Simulation summary

Formula	Space group	Case	Functional	Result	measured
rubidium azide (RbN₃)	P4/mmm	-	PET-MAD-S 1.6 (machine-learned potential)	cell volume per atom 19.6 Å³ per atom	-
tetragonal magnesium fluoride (110) surface	-	-	r²SCAN	surface ionization energy 9.29 eV	-
GeSi₃	P3m1	+1.6% biaxial strain in the (0001) plane	GGA-PBEsol	lowest Γ-point phonon frequency excluding acoustic modes (imaginary reported as negative) 79.23 1/cm; κl,avg (300 K) 57.69 W/(m K); phonon thermal conductivity κph in the plane normal to c at room temperature 67.86 W/(m K); κl,avg (300 K, no isotope scattering) 64.47 W/(m K)	Si0.75Ge0.25 (alloy, amorphous): thermal conductivity 0.76 W/(m K) (298 K, cross-plane, sputtered film)
Tl2SiF6	Fm-3m	-	GGA-PBEsol	lowest Γ-point phonon frequency excluding acoustic modes (imaginary reported as negative) 43.77 1/cm	-
Ba₄CaCdBi₄	I222	-	r2SCAN+rVV10	modulus of elasticity in shear 13 GPa; Young's modulus (Y) 34 GPa	-
tin(IV) sulfide (SnS₂)	R3̄m	-	r2SCAN+rVV10	cell volume per atom 23.3 Å³ per atom	-
Sb2O3	Pccn	-	r²SCAN	hole effective mass in the heaviest direction 1.62 m0; vertical energy spacing from the valence band edge to the next band below 0.22 eV; smallest vertical gap to the next band up among states near the conduction band edge 0.00 eV; minimum splitting between the top two valence bands near the VBM 0.11 eV; energy separation between the CBM and the opposite-spin conduction band edge 0.00 eV; magnitude of the exchange splitting of the valence band edge 0.00 eV	-
TaS2	-	sheet	optB86b-vdW	density of states within about 0.2 eV of the Fermi energy 0.752 states/eV per atom	-